Calculated properties

Crystal, Space group, Theory, Result
Gd₂Zr₂O₇, Fd3̄m, r2SCAN, energy lowering from the most stable collinear to a spiral spin structure 0.0 meV per magnetic atom; canting angle from collinear alignment of the spin spiral's closest spins that rotate relative to each other 0.00 °; spin-spiral twist rate q 0 ° per nm
CaFe₃Si₄O₁₂, C2, r2SCAN+U, energy lowering from the most stable collinear to a spiral spin structure 0.0 meV per magnetic atom; portion of the energy cost of twisting the magnetic order offset by frustrated couplings 0.00 %; canting angle from collinear alignment of the spin spiral's closest spins that rotate relative to each other 0.00 °; spin-spiral twist rate q 0 ° per nm